Computed values

[PBEsol+DMFT] HfFePtAl in F-43m, (110) surface, 6.6 Å film: Sommerfeld coefficient γ = 43.12 mJ/(mol K²)